First-principles data

With r²SCAN, we obtain for orthorhombic Zr4PdAu in #65 a ⟨q_Bader⟩(Pd) of -1.34 e and a ⟨q_Bader⟩(Au) of -1.57 e.
Calculations on rhombohedral LiV3Cl8 in #166 with r2SCAN+U+rVV10 yield an average Bader volume per Li atom of 3.5 Å^3, an average Bader volume per V atom of 10.5 Å^3 and an average Bader volume per Cl atom of 27.6 Å^3.
With r²SCAN, we obtain for tetragonal Mg4TiZn5 in #123 a spectral extent of optical hyperbolicity of 0.00 eV and a mean interband ε″ (800–2500 nm) of 65.
Calculations on orthorhombic ordered Sc0.25Al0.75N in #31 with r²SCAN yield a V/N of 11.3 Å³ per atom.
Calculations on BaZnBe2O4 in P-62c with r²SCAN yield an energy offset between the first and second valence bands of 0.00 eV.
With r²SCAN, we obtain for triclinic CdP4O11 in #2 a density-of-states mass of conduction electrons of 0.55 m0, an effective density of states for electrons at T = 300 K of 1e+19 cm⁻³, an energy offset of the second conduction band from the first of 1.20 eV, a valence-band hole effective mass of 4.4 m0, a valence band DOS mass of 6.5 m0 and a hole effective density of states (Nv) at 300 K of 4.1e+20 cm⁻³.
With PBE0, we obtain for rhombohedral KScTi2O6 in #148 a calculated energy gap of 6.02 eV.
With r2SCAN+rVV10, we obtain for triclinic Al2Si4O11 in #2 a repeat distance per layer in the bulk of 9.20 angstrom and a shortest interlayer contact of 2.93 angstrom.